First-principles data

We ran HSE06 with spin–orbit coupling on CB electrons in Li8N2Se (#109) and found that its Seebeck coefficient at 600 K (doping 1e+18 per cm³) is -448 μV/K, its Seebeck coefficient at 600 K (doping 1e+19 per cm³) is -254 μV/K and its Seebeck coefficient at 600 K (doping 1e+20 per cm³) is -99 μV/K.

We ran r2SCAN with spin–orbit coupling on holes in the valence band of BaAg2Se2 (#164) (remark: The undoped crystal's own electrons and holes change the coefficient by 10 μV/K or more up to 10¹⁸ per cm³ at 900 K, and the second set's often at heavier doping and lower temperature too. Those values hang on the gap, and on giving electrons and holes the same relaxation time. r2SCAN usually makes a gap too narrow. HSE06 gives these bands a gap of 1.50 eV) and found that its Seebeck coefficient at 600 K (doping 1e+18 per cm³) is 601 μV/K, its Seebeck coefficient at 600 K (doping 1e+19 per cm³) is 407 μV/K, its Seebeck coefficient at 600 K (doping 1e+20 per cm³) is 235 μV/K and its Seebeck coefficient at 600 K (doping 1e+21 per cm³) is 118 μV/K.

When holes in TeSe3O (P1) is calculated with HSE06 with spin–orbit coupling, the Seebeck coefficient at 600 K (doping 1e+18 per cm³) is 596 μV/K, the Seebeck coefficient at 600 K (doping 1e+19 per cm³) is 399 μV/K, the Seebeck coefficient at 600 K (doping 1e+20 per cm³) is 212 μV/K and the Seebeck coefficient at 600 K (doping 1e+21 per cm³) is 78 μV/K.

When holes in the valence band of InF2 (#15) is calculated with r2SCAN with spin–orbit coupling, the Seebeck coefficient at 600 K (doping 1e+18 per cm³) is 648 μV/K, the Seebeck coefficient at 600 K (doping 1e+19 per cm³) is 450 μV/K, the Seebeck coefficient at 600 K (doping 1e+20 per cm³) is 255 μV/K and the Seebeck coefficient at 600 K (doping 1e+21 per cm³) is 78 μV/K.